Computed values

Al2Mg2Ba (space group No. 139) by r2SCAN → calculated band gap E_g 0.00 eV
triclinic Mo2Ag2O7, substitutional F impurity at the O site, 2i site, fractional coordinates 0.17, 0.05, 0.67, in equilibrium with the competing phases the host would decompose into by r2SCAN with HSE06 band edges (remark: further charges may be stable) → formation energy ΔE_f with the Fermi level at the center of the bandgap 0.39 eV
RbYS4 (space group P4/nbm) by r2SCAN+rVV10 → density 3.50 g/cm3, energy above the convex hull of competing phases -5 meV/atom, cohesive energy E_c 4.36 eV/atom
Pd3SeS5 (space group No. 146), -2% isotropic strain within the (0001) plane by rev-vdW-DF2 → DOS near E_F (about ±0.2 eV) 0.349 states/eV per atom, strain energy 7.813 meV/atom, mean in-plane normal stress in the tension-positive convention -3.550 GPa
PdTiGe (space group No. 186) by r2SCAN → d_NN(Pd–Ge) 2.49 Å, d_NN(Ti–Pd) 2.69 Å
OsK4O4 (space group No. 87) by r2SCAN → abs(m_spin) on Os (SOC) 0.78 μ_B
AuCuBa4Sb2 (space group No. 123) by PBEsol (remark: doubtful: the gap is so narrow that the bands may be inverted) → conduction-band effective mass 0.14 mₑ
Pt3LaCa2 (space group No. 65) by r2SCAN (remark: metallic, and in good metals electrons carry most of the heat) → bulk-to-shear modulus ratio 2.71, longitudinal sound velocity 3.44 km s⁻¹, shear wave velocity 1.71 km s⁻¹, mean sound velocity v_m 1.92 km s⁻¹, Debye temperature 204 K, amorphous limit of the lattice thermal conductivity 0.48 W m-1 K-1
InAu3 (space group No. 59), (100) facet, top layer InAu3, then InAu3 by r2SCAN → mean of the two principal surface stresses (tension positive) 3.7 N/m
SnRuCoMg (space group No. 216) by r2SCAN → plasma frequency ω_p 4.30 eV, v_F,rms 6.11 ×10⁵ m/s, ρ_0 × λ 16.4 ×10⁻¹⁶ Ω m²
LaZnIn2 (space group Cmcm) by r2SCAN → V/N 25.0 Å³ per atom
SnMnF4 (space group No. 2) by r2SCAN+U → T_N 22 K, magnetic transition temperature (MFA) 37 K, Curie–Weiss temperature -38 K, width of the magnon spectrum 3.9 meV, largest spin-wave velocity 1.6 km s⁻¹, minimum magnon velocity v_min 0.78 km s⁻¹
In2FeTeSe3 (space group No. 1), evaluated at temperature T = 300 K by r2SCAN+rVV10 → lattice thermal conductivity along the a axis 2.9 W m-1 K-1, lattice thermal conductivity κ_l in the b direction 3.0 W m-1 K-1, lattice thermal conductivity κ_l in the c direction 3.8 W m-1 K-1
Be8Fr6O11 (space group No. 2) by r2SCAN → d_NN(Be–O) 1.50 Å, d_NN(Fr–O) 2.88 Å
Na2RaCoV2O8 (space group P-3) by r2SCAN+U → V quadrupolar coupling magnitude 1.96 MHz, highest NQR transition frequency for V 0.420 MHz
MoPd2Zn (space group P4/mmm) by r2SCAN → interband ε_2 at 0.5 eV 96, interband ε_2 at 0.75 eV 97, interband ε_2 at 1 eV 52, interband ε_2 at 1.25 eV 43, interband ε_2 at 1.5 eV 35, interband ε_2 at 2 eV 24
Mo_Co at the CoSi2(001)/Si0.5Ge0.5(001) interface, 0.81×10¹⁴ atoms/cm² by r2SCAN (remark: the contact is strongly strained; an idealized interface; this method failed its lab check) → dopant energy at the interface relative to that in bulk CoSi2 0.22 eV
Th5C (space group R-3m) by r2SCAN → density 11.54 g/cm3, energy above the convex hull of competing phases 25 meV/atom, cohesive energy E_c 6.35 eV/atom, electronic density of states at the Fermi level N(E_F) 1.10 per eV per atom
NbTaCu6Se8 (space group No. 216) by r2SCAN → density 5.88 g/cm3, energy above the convex hull of competing phases 0 meV/atom, cohesive energy E_c 4.23 eV/atom
Nb2BN (space group No. 63), (110) facet, top layer Nb, then N, Nb and B by r2SCAN → outward displacement of the outermost Nb atoms relative to the slab centre -0.04 Å
SrHOI (space group No. 186) by r2SCAN → formation energy from the elements -2.08 eV/atom
Sr3TaO6 (space group P21/c) by r2SCAN → ρλ along the worst axis 199 ×10⁻¹⁶ Ω m², spin polarization of the current -100 %
Sr4N2F5 (space group No. 71) by r2SCAN → stiffness matrix element C11 110 GPa, stiffness matrix element C12 43.2 GPa, stiffness matrix element C13 27.0 GPa, stiffness matrix element C22 110 GPa, stiffness matrix element C23 42.9 GPa, stiffness matrix element C33 124 GPa
filled skutterudite Fe4CaSb12 by HSE06+D3 → m_spin(Fe) 1.81 μ_B
PtY7Br12 (space group No. 148) by r2SCAN+rVV10 → saturation magnetic polarisation J_s 0.019 T
Ga2AuCuSe4 (space group No. 82) by r2SCAN → rate of change of the band gap with pressure 60.8 meV/GPa, calculated hydrostatic deformation potential of the gap (dE_g/dlnV) -4.10 eV, calculated derivative of the smallest direct gap with respect to ln V -4.10 eV, modulus of hydrostatic compression 67.5 GPa
La2Ni2Ge (space group C2/c) by r2SCAN → ρλ along the worst axis 69.7 ×10⁻¹⁶ Ω m²
Mo3BN5 (space group No. 1) by r2SCAN → energy above the convex hull of competing phases 62 meV/atom, electronic density of states at the Fermi level N(E_F) 0.14 per eV per atom
Al2InSb3 (space group No. 9) by r2SCAN+rVV10 shifted to the HSE06 gap → static refractive index n(0) 3.29, high-frequency dielectric constant 10.8, n at 589 nm 4.06, optical anisotropy Δn in the long-wavelength limit 0.022, optical birefringence at 589 nm 0.057, direct absorption onset at α = 1 μm⁻¹ 1.77 eV
monolayer ZrS2 stacked on monolayer MoTeSe by r2SCAN+rVV10 → E_b 15.8 meV/Å², interlayer distance 3.35 Å, interface dipole (ID) 0.115 eV
BaSiSe3 (space group No. 14) by r2SCAN + SOC → SOC-induced valence-band spin splitting 0.00 meV, linear-in-k valence-band spin-splitting parameter 0.00 eV Å, conduction-band spin splitting 0.00 meV, conduction-band spin-splitting constant α 0.00 eV Å
La3GdN4 (space group P1) by r2SCAN → saturation magnetic polarisation J_s 0.57 T